We ran r²SCAN+rVV10 on monoclinic Zn3AsI2Cl in Pm, no. 6 and found that its electron effective mass at 15° from c* is 0.26 m0 and its m$_{e}$* perpendicular to that axis is 0.22 m0.

We ran r²SCAN+rVV10 on a (0001) slab of tantalum tungsten oxide Ta$_{2}$W$_{2}$O$_{11}$ in R$\bar{3}$m (terminated by O over W) and found that its Δz of surface O (positive away from the slab center) is -0.02 Å.

When Ge4SF6 in R3 (at 1.5 GPa) is calculated with DFT-LDA, the calculated minimum direct energy gap is 2.804 eV.

We ran HSE06 with spin–orbit coupling on n-type carriers in strontium bismuth arsenide Sr$_{3}$BiAs in Pmmn and found that its thermoelectric power (TEP) at 600 K with doping of 1e+18 per cubic centimetre is -505 μV K⁻¹, its thermoelectric power (TEP) at 600 K with doping of 1e+19 per cubic centimetre is -322 μV K⁻¹, its thermoelectric power (TEP) at 600 K with doping of 1e+20 per cubic centimetre is -186 μV K⁻¹ and its thermoelectric power (TEP) at 600 K with doping of 1e+21 per cubic centimetre is -103 μV K⁻¹.

We ran r2SCAN meta-GGA on K2MgZn3F12 in R-3m and found that its net spin moment is 0.11 μ_B/atom.

When an intermetallic Au$_{3}$Ag$_{2}$In$_{2}$(1 0 0) slab in C2/m (11.8 Å thick layer) is calculated with r2SCAN meta-GGA, the work function is 4.37 eV.

When ScTi2GaN in P4/mmm is calculated with r2SCAN meta-GGA, the Sc 3d PDOS per atom integrated over occupied states is 1.9, the band center ε_3d − E$_{F}$ of occupied Sc states is -2.51 eV, the Ti 3d PDOS per atom integrated over occupied states is 2.8, the band center ε_3d − E$_{F}$ of occupied Ti states is -2.07 eV, the Ga 4s PDOS per atom integrated over occupied states is 1.2 and the band center ε_4s − E$_{F}$ of occupied Ga states is -7.10 eV.

When the bismuth gallium chloride BiGaCl$_{4}$ in C2/c is calculated with HSE06 hybrid DFT, the calculated band gap E$_{g}$ is 3.50 eV.